formula	symmetry	method	result
TlTi₂Br₆	C2/m, monoclinic	r²SCAN+U+rVV10	Ti-projected spin moment magnitude from a calculation with spin-orbit coupling 1.26 μ_B; net spin moment with SOC 3.00 μB per formula unit
VZn₂In	P4/mmm, tetragonal	r2SCAN	average Bader volume of V 12.8 Å3; average Bader volume of Zn 15.7 Å3; average Bader volume of In 19.8 Å3
Ca₂Pt₂InSn₃	Cm, monoclinic	r2SCAN	stiffness coefficient c11 109 GPa; stiffness coefficient c12 43.0 GPa; stiffness coefficient c13 37.5 GPa; stiffness coefficient c22 140 GPa; stiffness coefficient c23 82.9 GPa; stiffness coefficient c33 104 GPa
BaGeF₆	R-3, rhombohedral	r2SCAN	B/G 1.61; longitudinal speed of sound 4.07 km/s; vt 2.37 km/s; average elastic wave velocity vm 2.63 km/s; Debye temperature θD 328 K; κph,min 0.86 W/mK